Compound	Symmetry	Functional	E above hull [meV/atom]	Cohesive energy [eV per atom]	DOS at the Fermi level [per eV per atom]	Sommerfeld constant without mass enhancement [mJ/(mol K²)]	Calculated density [g/cm3]
Pd3LaBa4O12	C2/m, No. 12	DFT-r2SCAN	21	4.91	0.43	20.4	6.47